{"compound": "Ni6Al3Si", "space_group": "P21/m", "method": "r2SCAN", "Ni 3d orbital occupancy per atom": 8.9, "centroid of the occupied Ni 3d PDOS (EF = 0) [eV]": -2.28, "Al 3p orbital occupancy per atom": 2.4, "centroid of the occupied Al 3p PDOS (EF = 0) [eV]": -4.60, "Si 3p orbital occupancy per atom": 3.0, "centroid of the occupied Si 3p PDOS (EF = 0) [eV]": -5.16}
{"compound": "NaSCN·2H2O", "space_group": "P-1", "method": "r²SCAN+rVV10", "H 1s orbital occupancy per atom": 0.4, "normalized first moment of the occupied H 1s projected density of states about the VBM [eV]": -7.15, "S 3p orbital occupancy per atom": 4.3, "normalized first moment of the occupied S 3p projected density of states about the VBM [eV]": -1.76}
{"compound": "Zr6RuTe2", "space_group": "P-62m", "method": "r2SCAN", "Te 5p orbital occupancy per atom": 4.2, "centroid of the occupied Te 5p PDOS (EF = 0) [eV]": -5.12}
{"compound": "Ba6Ag5In", "space_group": "Immm", "method": "r2SCAN", "In 5p orbital occupancy per atom": 3.2, "centroid of the occupied In 5p PDOS (EF = 0) [eV]": -0.84}
{"compound": "Bi3InTe6", "space_group": "Cmc21", "method": "r²SCAN+rVV10", "Te 5s orbital occupancy per atom": 1.8, "normalized first moment of the occupied Te 5s projected density of states about the VBM [eV]": -10.62, "Te 5p orbital occupancy per atom": 4.4, "normalized first moment of the occupied Te 5p projected density of states about the VBM [eV]": -2.10}
{"compound": "Y3Zn4Ga4", "space_group": "Immm", "method": "r2SCAN", "Y 4d orbital occupancy per atom": 2.3, "centroid of the occupied Y 4d PDOS (EF = 0) [eV]": -2.27, "Zn 3d orbital occupancy per atom": 9.9, "centroid of the occupied Zn 3d PDOS (EF = 0) [eV]": -7.68, "Ga 4s orbital occupancy per atom": 1.3, "centroid of the occupied Ga 4s PDOS (EF = 0) [eV]": -6.74}
{"compound": "PuOsB2", "space_group": "Pnma", "method": "r2SCAN", "Pu 6d orbital occupancy per atom": 2.5, "centroid of the occupied Pu 6d PDOS (EF = 0) [eV]": -3.62, "Pu 5f orbital occupancy per atom": 5.2, "centroid of the occupied Pu 5f PDOS (EF = 0) [eV]": -1.42, "Os 5d orbital occupancy per atom": 6.7, "centroid of the occupied Os 5d PDOS (EF = 0) [eV]": -3.12}
{"compound": "BiHfGe2O8", "space_group": "I-4m2", "method": "r2SCAN", "Bi 6s orbital occupancy per atom": 1.5, "centroid of the occupied Bi 6s PDOS (EF = 0) [eV]": -8.54, "Bi 6p orbital occupancy per atom": 1.1, "centroid of the occupied Bi 6p PDOS (EF = 0) [eV]": -5.07, "Hf 5d orbital occupancy per atom": 1.6, "centroid of the occupied Hf 5d PDOS (EF = 0) [eV]": -4.34}
{"compound": "C24H28N2", "space_group": "P-1", "method": "r²SCAN+rVV10", "C 2p orbital occupancy per atom": 2.9, "normalized first moment of the occupied C 2p projected density of states about the VBM [eV]": -5.58, "H 1s orbital occupancy per atom": 0.7, "normalized first moment of the occupied H 1s projected density of states about the VBM [eV]": -6.00, "N 2p orbital occupancy per atom": 3.5, "normalized first moment of the occupied N 2p projected density of states about the VBM [eV]": -4.53}
{"compound": "BaLaPtTe3", "space_group": "Cmcm", "method": "r²SCAN+rVV10", "Ba 5p orbital occupancy per atom": 6.0, "centroid of the occupied Ba 5p PDOS (EF = 0) [eV]": -13.49, "La 5d orbital occupancy per atom": 2.1, "La 4f orbital occupancy per atom": 0.2, "centroid of the occupied La 4f PDOS (EF = 0) [eV]": -1.31, "Pt 5d orbital occupancy per atom": 9.2}
{"compound": "C10H7CuN7O", "space_group": "P-1", "method": "r²SCAN+rVV10", "N 2p orbital occupancy per atom": 3.8, "normalized first moment of the occupied N 2p projected density of states about the VBM [eV]": -3.73, "H 1s orbital occupancy per atom": 0.6, "normalized first moment of the occupied H 1s projected density of states about the VBM [eV]": -5.74}
{"compound": "Sc4Ir3Al", "space_group": "P4/mmm", "method": "r2SCAN", "Sc 3d orbital occupancy per atom": 1.9, "centroid of the occupied Sc 3d PDOS (EF = 0) [eV]": -2.70, "Ir 5d orbital occupancy per atom": 8.0, "centroid of the occupied Ir 5d PDOS (EF = 0) [eV]": -3.10, "Al 3p orbital occupancy per atom": 2.6, "centroid of the occupied Al 3p PDOS (EF = 0) [eV]": -2.70}
{"compound": "MnCo3N", "space_group": "Pm-3m", "method": "r2SCAN", "Mn 3d orbital occupancy per atom": 5.6, "centroid of the occupied Mn 3d PDOS (EF = 0) [eV]": -2.59, "Co 3d orbital occupancy per atom": 7.7, "centroid of the occupied Co 3d PDOS (EF = 0) [eV]": -2.36, "N 2p orbital occupancy per atom": 4.3, "centroid of the occupied N 2p PDOS (EF = 0) [eV]": -7.04}
{"compound": "BaSI", "space_group": "C2/m", "method": "r²SCAN+rVV10", "Ba 5p orbital occupancy per atom": 6.0, "normalized first moment of the occupied Ba 5p projected density of states about the VBM [eV]": -12.81, "S 3p orbital occupancy per atom": 4.8, "normalized first moment of the occupied S 3p projected density of states about the VBM [eV]": -2.61, "I 5p orbital occupancy per atom": 5.7, "normalized first moment of the occupied I 5p projected density of states about the VBM [eV]": -2.22}
{"compound": "Sr2Cu4AuGe3", "space_group": "P-4m2", "method": "r2SCAN", "Ge 4p orbital occupancy per atom": 3.6, "centroid of the occupied Ge 4p PDOS (EF = 0) [eV]": -2.66}
{"compound": "BaCu4Te3", "space_group": "Cmcm", "method": "r2SCAN", "Ba 5p orbital occupancy per atom": 6.0, "normalized first moment of the occupied Ba 5p projected density of states about the VBM [eV]": -14.36, "Cu 3d orbital occupancy per atom": 9.8, "normalized first moment of the occupied Cu 3d projected density of states about the VBM [eV]": -3.06, "Te 5s orbital occupancy per atom": 1.8, "normalized first moment of the occupied Te 5s projected density of states about the VBM [eV]": -12.10}
{"compound": "Sr2Ni2Cu", "space_group": "R-3m", "method": "r²SCAN+rVV10", "Ni 3d orbital occupancy per atom": 9.0, "centroid of the occupied Ni 3d PDOS (EF = 0) [eV]": -1.64, "Cu 3d orbital occupancy per atom": 9.8, "centroid of the occupied Cu 3d PDOS (EF = 0) [eV]": -3.14}
{"compound": "NiSb3(PO4)6", "space_group": "R3", "method": "r²SCAN+U", "Ni 3d orbital occupancy per atom": 7.7, "normalized first moment of the occupied Ni 3d projected density of states about the VBM [eV]": -4.37, "Sb 5s orbital occupancy per atom": 0.6, "normalized first moment of the occupied Sb 5s projected density of states about the VBM [eV]": -10.38, "Sb 5p orbital occupancy per atom": 1.1, "normalized first moment of the occupied Sb 5p projected density of states about the VBM [eV]": -7.00}
{"compound": "NdPdTl", "space_group": "P-62m", "method": "r2SCAN", "Nd 5d orbital occupancy per atom": 2.1, "centroid of the occupied Nd 5d PDOS (EF = 0) [eV]": -2.18, "Pd 4d orbital occupancy per atom": 9.3, "centroid of the occupied Pd 4d PDOS (EF = 0) [eV]": -3.11, "Tl 6s orbital occupancy per atom": 1.3, "centroid of the occupied Tl 6s PDOS (EF = 0) [eV]": -6.87}
{"compound": "ScHf2Fe4Ge4", "space_group": "Immm", "method": "r2SCAN", "Ge 4s orbital occupancy per atom": 1.4, "centroid of the occupied Ge 4s PDOS (EF = 0) [eV]": -9.58, "Ge 4p orbital occupancy per atom": 3.2, "centroid of the occupied Ge 4p PDOS (EF = 0) [eV]": -3.66}
{"compound": "BaNiRh2", "space_group": "R3m", "method": "r2SCAN", "Ba 5p orbital occupancy per atom": 6.0, "centroid of the occupied Ba 5p PDOS (EF = 0) [eV]": -13.44, "Ni 3d orbital occupancy per atom": 8.8, "centroid of the occupied Ni 3d PDOS (EF = 0) [eV]": -1.67, "Rh 4d orbital occupancy per atom": 8.4, "centroid of the occupied Rh 4d PDOS (EF = 0) [eV]": -2.59}
{"compound": "Na3La2YS6", "space_group": "C2/m", "method": "r2SCAN", "La 5d orbital occupancy per atom": 1.8, "La 4f orbital occupancy per atom": 0.2, "normalized first moment of the occupied La 4f projected density of states about the VBM [eV]": -0.72, "Y 4d orbital occupancy per atom": 1.7, "S 3p orbital occupancy per atom": 4.9, "normalized first moment of the occupied S 3p projected density of states about the VBM [eV]": -1.18}
{"compound": "Ti4O5", "space_group": "I4/m", "method": "r²SCAN+U", "Ti 3d orbital occupancy per atom": 2.4, "normalized first moment of the occupied Ti 3d projected density of states about the VBM [eV]": -3.08, "O 2p orbital occupancy per atom": 5.0, "normalized first moment of the occupied O 2p projected density of states about the VBM [eV]": -5.99}
{"compound": "YbCmO4", "space_group": "R-3m", "method": "r2SCAN", "Yb 5d orbital occupancy per atom": 1.1, "centroid of the occupied Yb 5d PDOS (EF = 0) [eV]": -3.23, "Yb 4f orbital occupancy per atom": 13, "centroid of the occupied Yb 4f PDOS (EF = 0) [eV]": -1.69, "Cm 6d electron count per atom (filled states)": 1.3, "band center ε_6d − EF of occupied Cm states [eV]": -3.63}